Computed values

When Ba2Pd3AgGe4 (P-4m2) is calculated with DFT-r2SCAN, the Ba 5d projected DOS at the Fermi level (states/eV per Ba atom) is 0.52, the Pd 4d projected DOS at the Fermi level (states/eV per Pd atom) is 0.29, the Ag 4d projected DOS at the Fermi level (states/eV per Ag atom) is 0.11, the Ge 4s projected DOS at the Fermi level (states/eV per Ge atom) is 0.042 and the Ge 4p projected DOS at the Fermi level (states/eV per Ge atom) is 0.66.

When tetragonal MgPd4Sb2 (P4/mmm) is calculated with DFT-r2SCAN, the Pd 4d projected DOS at the Fermi level (states/eV per Pd atom) is 0.31, the Sb 5s projected DOS at the Fermi level (states/eV per Sb atom) is 0.084 and the Sb 5p projected DOS at the Fermi level (states/eV per Sb atom) is 0.60.

We ran DFT-r2SCAN on hexagonal DyAuGe (P63mc) and found that its Dy 5d projected DOS at the Fermi level (states/eV per Dy atom) is 0.23, its Au 5d projected DOS at the Fermi level (states/eV per Au atom) is 0.030, its Ge 4s projected DOS at the Fermi level (states/eV per Ge atom) is 0.005 and its Ge 4p projected DOS at the Fermi level (states/eV per Ge atom) is 0.048.

We ran DFT-r2SCAN on orthorhombic LaNi2Au (Pmma) and found that its La 5d projected DOS at the Fermi level (states/eV per La atom) is 0.44, its La 4f projected DOS at the Fermi level (states/eV per La atom) is 0.046, its Ni 3d projected DOS at the Fermi level (states/eV per Ni atom) is 0.52 and its Au 5d projected DOS at the Fermi level (states/eV per Au atom) is 0.059.

When hexagonal DyCo6Ge6 (P6/mmm) is calculated with DFT-r2SCAN, the Dy 5d projected DOS at the Fermi level (states/eV per Dy atom) is 0.17, the Co 3d projected DOS at the Fermi level (states/eV per Co atom) is 0.36, the Ge 4s projected DOS at the Fermi level (states/eV per Ge atom) is 0.009 and the Ge 4p projected DOS at the Fermi level (states/eV per Ge atom) is 0.095.

We ran DFT-r2SCAN on NaRuO2 (C2/m) and found that its Ru 4d projected DOS at the Fermi level (states/eV per Ru atom) is 0.37 and its O 2p projected DOS at the Fermi level (states/eV per O atom) is 0.037.

When orthorhombic Y3Pd3Cu (Imm2) is calculated with DFT-r2SCAN, the Y 4d projected DOS at the Fermi level (states/eV per Y atom) is 0.63, the Pd 4d projected DOS at the Fermi level (states/eV per Pd atom) is 0.10 and the Cu 3d projected DOS at the Fermi level (states/eV per Cu atom) is 0.063.

When orthorhombic BaLaAg5Al5 (Pmmm) is calculated with DFT-r2SCAN, the Ba 5d projected DOS at the Fermi level (states/eV per Ba atom) is 0.47, the La 5d projected DOS at the Fermi level (states/eV per La atom) is 0.83, the La 4f projected DOS at the Fermi level (states/eV per La atom) is 0.099, the Ag 4d projected DOS at the Fermi level (states/eV per Ag atom) is 0.051 and the Al 3p projected DOS at the Fermi level (states/eV per Al atom) is 0.42.